Computed values

- rutile SnO2 [P42/mnm]: r2SCAN+rVV10 formation energy -2.0 eV per atom [experiment: formation enthalpy -580.7 kJ/mol (tetragonal, 298 K)]